formula	symmetry	functional	CIELAB lightness	CIELAB red-green coordinate a*	colour coordinate b*	CIE 1976 a,b chroma
Sr2Au3Zn6	P-62m	DFT-r2SCAN	88	-1	5	5
Mg3W2Al18	Fd-3m	DFT-r2SCAN	85	1	0.00	1
PaFe2B6	Immm	DFT-r2SCAN	79	-3	10	10
Y2HfAl9	P4/mmm	DFT-r2SCAN	80	-2	-1	2
Mg2PtZn	Cmcm	DFT-r2SCAN	86	-3	4	5
CaIrSn3	I4mm	DFT-r2SCAN	78	-1	2	2
MgGa2P2	P63/mmc	DFT-r2SCAN	68	-1	-5	5
Ca2Mg3Pt2In	Cm	DFT-r2SCAN	80	6	8	10
La4MgIn3	I4/mmm	DFT-r2SCAN	81	-3	0.00	3
Cu4Au3	I4/mmm	DFT-r2SCAN	86	2	9	10
SnBiAs	C2/m	r2SCAN+rVV10	78	0.00	-4	4
ZrMnCoP2	I-4m2	DFT-r2SCAN	73	0.00	2	2